First-principles data

CuRuW (I4mm, tetragonal) / DFT (PBEsol) / electronic DOS in a window of about ±0.2 eV centered on the Fermi energy 0.938 states/eV per atom / ⟨v_F⟩ 2.165 10⁵ m/s
AlZrHf2C4 (Pmmm, orthorhombic) / r2SCAN meta-GGA / electronic DOS in a window of about ±0.2 eV centered on the Fermi energy 0.387 states/eV per atom / G_H 134.7 GPa / aggregate Young's modulus Y (VRH) 336.9 GPa / Poisson's ratio ν_H in the Hill approximation 0.250 / polycrystalline P-wave velocity 6.714 km/s / polycrystalline transverse sound velocity 3.874 km/s
YMg2 (Fd-3m, cubic) / r2SCAN meta-GGA (remark: doubtful) / electronic DOS in a window of about ±0.2 eV centered on the Fermi energy 0.898 states/eV per atom
W3Mo2 (Fmmm), +1.5% uniaxial strain along [001] / MS2 / electronic DOS in a window of about ±0.2 eV centered on the Fermi energy 0.514 states/eV per atom / uniaxial tensile stress (negative in compression) 5.349 GPa
ZnPt5 (Cmmm, orthorhombic) / HISS+SOC / electronic DOS in a window of about ±0.2 eV centered on the Fermi energy 0.553 states/eV per atom
LaYSbO2 (I4mm) / vdW-DF2 / electronic DOS in a window of about ±0.2 eV centered on the Fermi energy 0.181 states/eV per atom
InZnRuZr (F-43m, cubic), cell parameters taken from ZrCoZnIn / r2SCAN meta-GGA / electronic DOS in a window of about ±0.2 eV centered on the Fermi energy 0.765 states/eV per atom / ⟨v_F⟩ 3.398 10⁵ m/s / unscreened plasma energy averaged over polarisation directions 4.239 eV / orientationally averaged ρλ figure of merit 11.04 10⁻¹⁶ Ω m²
LaMg3 (Fm-3m, cubic) / r2SCAN meta-GGA (remark: doubtful: the k-mesh, or the interpolation on it, may be too coarse) / electronic DOS in a window of about ±0.2 eV centered on the Fermi energy 0.428 states/eV per atom / ⟨v_F⟩ 6.508 10⁵ m/s
ZnPtAgMg (F-43m, cubic) / HSE06 hybrid DFT / electronic DOS in a window of about ±0.2 eV centered on the Fermi energy 0.265 states/eV per atom / ⟨v_F⟩ 12.50 10⁵ m/s
Mn5SbAs4 (Immm) / PBEsol+SOC / electronic DOS in a window of about ±0.2 eV centered on the Fermi energy 0.485 states/eV per atom / largest atomic spin magnetic moment 3.743 μ_B / maximum absolute m_orb over all atomic sites 0.032 μ_B
Mo6Ge2P (P-62m, hexagonal), cell parameters taken from V6Ge2P / HSE06 hybrid DFT / electronic DOS in a window of about ±0.2 eV centered on the Fermi energy 0.436 states/eV per atom
Mo5Nb (P4/mmm, tetragonal) / HSE06 hybrid DFT / electronic DOS in a window of about ±0.2 eV centered on the Fermi energy 0.440 states/eV per atom
GaAg2Ca3 (P4/mmm, tetragonal), biaxially strained by -1% in the (100) plane / OFR2 / electronic DOS in a window of about ±0.2 eV centered on the Fermi energy 0.602 states/eV per atom
SnSi6C3 (R3m, rhombohedral) / DFT-LDA / electronic DOS in a window of about ±0.2 eV centered on the Fermi energy 0.190 states/eV per atom
CaAg6Ge2 (P4/mmm), +2% biaxial strain in the (001) plane, other dimensions held / DFT (PBEsol) / electronic DOS in a window of about ±0.2 eV centered on the Fermi energy 0.282 states/eV per atom / strain energy E_s 7.879 meV/atom / average in-plane stress (tensile positive) 3.244 GPa
Ga2La (P6/mmm, hexagonal) / HSE06 hybrid DFT / electronic DOS in a window of about ±0.2 eV centered on the Fermi energy 0.400 states/eV per atom / ⟨v_F⟩ 6.254 10⁵ m/s
PbPd2Mn (Fm-3m, cubic), ε_biax = +2.4% in the (001) plane, all other strains zero / LAK / electronic DOS in a window of about ±0.2 eV centered on the Fermi energy 0.395 states/eV per atom / ⟨v_F⟩ 7.648 10⁵ m/s / spin polarization near E_F -14.78 % / largest atomic spin magnetic moment 4.354 μ_B / strain energy E_s 10.37 meV/atom / average in-plane stress (tensile positive) 3.575 GPa
W5Nb2 (R-3m, rhombohedral), ε_biax = +2% in the (11-20) plane, all other strains zero / DFT (PBEsol) / electronic DOS in a window of about ±0.2 eV centered on the Fermi energy 0.420 states/eV per atom / strain energy E_s 23.70 meV/atom / average in-plane stress (tensile positive) 11.61 GPa
Mg6La2SiGe (Amm2, orthorhombic) / HSE06 hybrid DFT / electronic DOS in a window of about ±0.2 eV centered on the Fermi energy 0.365 states/eV per atom
Sn2Mg2Sr (I4/mmm, tetragonal), +2.4% strain applied along the [110] axis / rev-vdW-DF2 / electronic DOS in a window of about ±0.2 eV centered on the Fermi energy 0.362 states/eV per atom / strain energy E_s 1.860 meV/atom / uniaxial tensile stress (negative in compression) 0.943 GPa
WVNbTi (F-43m, cubic) / mBEEF / electronic DOS in a window of about ±0.2 eV centered on the Fermi energy 1.603 states/eV per atom / ⟨v_F⟩ 3.891 10⁵ m/s
Mg2Ca6CN (P4/mmm, tetragonal), pressurized to 0.5 GPa / BLYP / electronic DOS in a window of about ±0.2 eV centered on the Fermi energy 0.918 states/eV per atom
Sn4SiGe3 (P3m1, trigonal) / r2SCAN+D3(BJ) / electronic DOS in a window of about ±0.2 eV centered on the Fermi energy 0.013 states/eV per atom
CuNiTa (P-6m2, hexagonal), (11-20) slab, 6.2 Å thick film / rMS-RPBEl / electronic DOS in a window of about ±0.2 eV centered on the Fermi energy 1.091 states/eV per atom